Computed values

Within r²SCAN, UPdSb$_{2}$ (P4/nmm, tetragonal) (remark: not the ground state; doubtful) is found to have a unit cell volume of 190.4 Å³, a number of atoms in the cell of 8 and a volume per atom of 23.80 Å³.

Within r²SCAN, Na3GeO3(NH2) (P-1) is found to have a unit cell volume (20 atoms) of 227.0 Å³.

BaLu$_{2}$O$_{4}$ (Cmcm, orthorhombic) was studied in HSE06, where its volume of the unit cell (28 atoms) equals 422.2 Å³.

Within PBEsol, B2 TiZn (Pm-3m, cubic) is found to have a conventional cell volume of 29.78 Å³ and a number of atoms in the cell of 2.

HfW$_{2}$N (P4/nmm, tetragonal) was studied in HSE06, where its unit cell volume (Z = 2) equals 110.6 Å³ and its volume per atom equals 13.83 Å³.

Pt$_{2}$Si$_{3}$ (P6$_{3}$/mmc, hexagonal) was studied in r²SCAN, where its unit cell volume equals 159.1 Å³, its number of atoms in the cell equals 10 and its volume per atom equals 15.91 Å³.

Hf$_{3}$Ni$_{2}$Si$_{3}$Ge (Cm, monoclinic) was studied in HSE06, where its unit cell volume (18 atoms) equals 273.0 Å³.

HfSi5C6 (P3m1) was studied in PBEsol, where its unit cell volume equals 134.1 Å³, its number of formula units Z equals 1 and its volume per atom equals 11.18 Å³.

Within PBEsol, GaAl2PAs2 (Immm) is found to have a unit cell volume of 211.2 Å³ and a number of atoms in the cell of 12.

Mo$_{2}$ReSSe$_{5}$ (Cm, monoclinic) was studied in r²SCAN+D3(BJ), where its unit cell volume (18 atoms) equals 357.0 Å³.

SbSeI (Pnma) was studied in PBE+D3(BJ), where its volume of the conventional unit cell equals 368.4 Å³ and its number of atoms in the cell equals 12.

Within r²SCAN, CsBiO$_{3}$ (R-3, rhombohedral) is found to have a unit-cell volume (hexagonal axes, 30 atoms) of 608.1 Å³.

Within r²SCAN+rVV10, Fe(OH)3 (R-3) is found to have a conventional cell volume (hexagonal axes) of 639.2 Å³, a number of atoms in the cell of 84 and a volume per atom of 7.610 Å³.

Au$_{6}$Ag (C2/m, monoclinic) was studied in PBEsol, where its unit-cell volume (14 atoms) equals 237.0 Å³.

Within r²SCAN, K$_{4}$AgCl$_{5}$ (I4, tetragonal) is found to have a unit cell volume (20 atoms) of 580.3 Å³.

Within PBEsol, Mg$_{5}$PrY$_{2}$ (I4/mmm, tetragonal) is found to have a unit cell volume (Z = 2) of 411.0 Å³ and a volume per atom of 25.69 Å³.

LiAgMgZn$_{3}$Al$_{2}$O$_{8}$ (P1, triclinic) was studied in r²SCAN, where its cell volume V (16 atoms) equals 186.6 Å³ and its volume per atom equals 11.66 Å³.

Within PBE, LaYSc2O6 (P4/mmm) is found to have a unit cell volume of 132.6 Å³, a number of atoms in the cell of 10 and a volume per atom of 13.26 Å³.

Within r²SCAN, La$_{6}$NiIn$_{2}$ (P-62m, hexagonal) is found to have a conventional cell volume of 284.4 Å³ and a number of atoms in the cell of 9.

Within MACE-MPA-0 (machine-learned potential), Na2TaNbO6 (Imm2) is found to have a cell volume V of 257.6 Å³ and a number of atoms in the cell of 20.

Within r²SCAN, Rh2CdSn (Fm-3m) is found to have a unit cell volume of 261.0 Å³ and a number of atoms in the cell of 16.

Within OFR2, MgBe3S2Te2 (R3m) is found to have a conventional cell volume (hexagonal axes, Z = 3) of 488.6 Å³ and a volume per atom of 20.36 Å³.

Within r²SCAN, AlGaP$_{2}$ (P-4m2, tetragonal) is found to have a conventional cell volume of 82.32 Å³, a number of formula units Z of 1 and a volume per atom of 20.58 Å³.

Within PBEsol, TiTa$_{2}$Si$_{2}$Ge$_{4}$ (C2, monoclinic) is found to have a unit cell volume (18 atoms) of 272.7 Å³ and a volume per atom of 15.15 Å³.